{"compound": "hexagonal Tl(0001) with a cubic Ni(110) overlayer", "method": "r2SCAN+rVV10", "ideal work of separation [J/m2]": 2.38, "shortest nearest-neighbour distance across the interface [Å]": 2.63, "CPD [eV]": 0.645}
{"compound": "rhombohedral KSmS2(10-14) with a cubic SrZrO3(110) overlayer", "method": "r2SCAN+rVV10", "ideal work of separation [J/m2]": 0.87, "shortest nearest-neighbour distance across the interface [Å]": 2.26, "interface dipole potential [eV]": 0.05}
{"compound": "cubic Ti3InN(100) with a tetragonal Hf3Te2(001) overlayer", "method": "r2SCAN+rVV10", "ideal work of separation [J/m2]": 1.17, "shortest nearest-neighbour distance across the interface [Å]": 2.73, "CPD [eV]": 0.440}
{"compound": "cubic SrTiO3(110) with a cubic SrCl2(110) overlayer", "method": "r2SCAN+rVV10", "ideal work of separation [J/m2]": 0.639, "shortest nearest-neighbour distance across the interface [Å]": 2.38, "interface dipole potential [eV]": -0.616}
{"compound": "Al(111) on MoSi2(001) (molybdenum disilicide structure)", "method": "r2SCAN+rVV10", "ideal work of separation [J/m2]": 2.37, "adhesion work (no more than twice the surface energy of the metal) [J/m2]": 2.06, "Young's contact angle [degrees]": 0, "interface spacing [Å]": 2.12}
{"compound": "cubic CaS(100) with a monoclinic Ag2SiS3(001) overlayer", "method": "r2SCAN+rVV10", "ideal work of separation [J/m2]": 0.612, "shortest nearest-neighbour distance across the interface [Å]": 2.47, "interface dipole potential [eV]": 1.36}
{"compound": "interface between Co(0001) and TiO2-terminated BaTiO3(001)", "method": "r2SCAN+rVV10", "remark": "this method failed a lab check: a work of adhesion's change between two substrates", "ideal work of separation [J/m2]": 1.71, "adhesion work (no more than twice the surface energy of the metal) [J/m2]": 1.71, "Young's contact angle [degrees]": 109}
{"compound": "interface between Ag(001) and MoB2(10−14)", "method": "r2SCAN+rVV10", "ideal work of separation [J/m2]": 2.43, "adhesion work (no more than twice the surface energy of the metal) [J/m2]": 2.43, "Young's contact angle [degrees]": 28, "interface spacing [Å]": 2.00}